hafnium tungsten oxide HfW2O8 (P-3m1), under biaxial strain of -2% in the (0001) plane / HSE06+BSE / binding energy of the lowest direct exciton 1.298 eV / energy of the lowest bright exciton 3.930 eV / refractive index at 589 nm with excitons 2.020
rubidium scandium selenide RbScSe2 (R-3m) / HSE06+BSE / binding energy of the lowest direct exciton 0.441 eV
ScTaO4 (I41/a) / G0W0+BSE / binding energy of the lowest direct exciton 0.679 eV / energy of the lowest bright exciton 5.405 eV / refractive index at 589 nm with excitons 2.291
fcc Ar (Fm-3m), at a pressure of 4.5 GPa / HSE06+BSE / binding energy of the lowest direct exciton 1.509 eV / energy of the lowest bright exciton 9.420 eV / refractive index at 589 nm with excitons 1.566 [measured: Ar (fcc, Fm-3m) at ambient pressure: exciton binding energy = 2.36 eV (Wannier series Rydberg from n>1 states; n=1 exciton deviates, exciton series spectra); Ar (solid, Fm-3m) at ambient pressure: refractive index = 1.29 (at 488 nm, 60 K)]
14H polytype of I2Pb, sheet, 1 layer thick / HSE06+BSE / binding energy of the lowest direct exciton 0.847 eV / energy of the lowest bright exciton 2.950 eV
RbTaF6 (Fm-3m) / HSE06+BSE / binding energy of the lowest direct exciton 4.927 eV / energy of the lowest bright exciton 4.483 eV / refractive index at 589 nm with excitons 1.394
paratellurite (O2Te), under biaxial strain of +3% in the (001) plane / HSE06+BSE / binding energy of the lowest direct exciton 0.499 eV / reflectance at 589 nm 18.48 % / refractive index at 589 nm 2.508 [measured: unstrained O2Te (P41212): refractive index = 2.35]
cesium actinium fluoride CsAcF4 (P4/mmm), +3% axial strain along [001] at fixed cross-section / HSE06+BSE / binding energy of the lowest direct exciton 1.168 eV / refractive index at 589 nm with excitons 1.595
strontium gallium niobium oxide Sr2GaNbO6 (I4/m) / HSE06+BSE / binding energy of the lowest direct exciton 0.855 eV / refractive index at 589 nm with excitons 2.200
sodium scandium silver chloride NaScAg2Cl6 (R3), at a pressure of 6 GPa / HSE06+BSE / binding energy of the lowest direct exciton 1.116 eV / energy of the lowest bright exciton 3.532 eV / refractive index at 589 nm with excitons 2.038
AlB5N6 (P3m1) / HSE06+BSE / binding energy of the lowest direct exciton 0.808 eV / energy of the lowest bright exciton 5.484 eV / refractive index at 589 nm with excitons 2.207
C2H12B2N2 (P21/c) / HSE06+BSE / binding energy of the lowest direct exciton 1.343 eV / energy of the lowest bright exciton 6.506 eV / refractive index at 589 nm with excitons 1.718
smithsonite (ZnCO3) (R-3c), -2% biaxial strain in the (11-20) plane / HSE06+BSE / binding energy of the lowest direct exciton 1.562 eV / energy of the lowest bright exciton 6.041 eV / refractive index at 589 nm with excitons 1.846 [measured: unstrained ZnCO3 (R-3c): refractive index = 1.7]
shirokshinite (F2KMg2NaO10Si4) / HSE06+BSE / binding energy of the lowest direct exciton 1.015 eV / energy of the lowest bright exciton 6.250 eV / refractive index at 589 nm with excitons 1.605
Mg2O4Si (P-3m1) / HSE06+BSE / binding energy of the lowest direct exciton 0.751 eV / refractive index at 589 nm with excitons 1.717 [measured: Mg2O4Si (olivine): refractive index = 1.65 (at 589 nm, mean index)]
sodium barium beryllium fluoride Na2BaBe2F8 (R-3m) / HSE06+BSE / binding energy of the lowest direct exciton 1.634 eV / energy of the lowest bright exciton 7.511 eV / refractive index at 589 nm with excitons 1.473
CaGeS2O8 (R-3m) / HSE06+BSE / binding energy of the lowest direct exciton 0.736 eV / energy of the lowest bright exciton 4.537 eV / refractive index at 589 nm with excitons 1.946
Sr3W2O9 (R-3m), on the lattice of Ba3W2O9 / HSE06+BSE / binding energy of the lowest direct exciton 0.831 eV / energy of the lowest bright exciton 3.241 eV / refractive index at 589 nm with excitons 2.190
Fr3ScF6 (I4/m) / HSE06+BSE / binding energy of the lowest direct exciton 1.747 eV / energy of the lowest bright exciton 6.372 eV / refractive index at 589 nm with excitons 1.612